Computed values

ZrTiO4 (zirconium titanate) (C2/m, no. 12)
functional: DFT-PBE
conventional cell volume: 314.3 Å³
number of atoms in the cell: 24

Al1 Ga1 N6 Sc4 (Cmmm, no. 65)
functional: DFT-PBEsol
conventional cell volume (Z = 2): 253.1 Å³

RbZn13 (Fm-3c)
functional: DFT-r2SCAN
unit-cell volume: 1821 Å³
number of formula units Z: 8

Ca4Au3In (Pmmm)
functional: DFT-r2SCAN
volume of the conventional unit cell (8 atoms): 196.8 Å³

B-type Sc2O3 (C2/m)
functional: DFT-PBEsol
cell volume V (30 atoms): 327.2 Å³

GaI (gallium monoiodide) (C2/m, no. 12)
functional: rVV10
unit cell volume: 304.1 Å³
number of formula units Z: 4
volume per atom: 38.01 Å³

Al3 As7 Ga3 In1 (R3m, no. 160)
functional: PET-OMAD-S (machine-learned potential)
unit cell volume (hexagonal axes, Z = 3): 990.0 Å³

Ni3 Pb4 (R-3m, no. 166)
functional: DFT-r2SCAN
cell volume (hexagonal axes, Z = 3): 431.8 Å³

AuIn (Cmcm)
functional: r2SCAN+rVV10
unit-cell volume: 165.1 Å³
number of atoms in the cell: 8

Cs3 Er1 Te3 (C2/m, no. 12)
functional: DFT-r2SCAN
conventional cell volume (Z = 4): 1501 Å³
volume per atom: 53.61 Å³

Al2 Cs1 Li1 Zn12 (Amm2, no. 38)
functional: r2SCAN+rVV10
cell volume: 570.9 Å³
number of atoms in the cell: 32
volume per atom: 17.84 Å³

HfZrCu (I4mm)
functional: DFT-PBEsol
volume of the unit cell: 110.3 Å³
number of formula units Z: 2
volume per atom: 18.39 Å³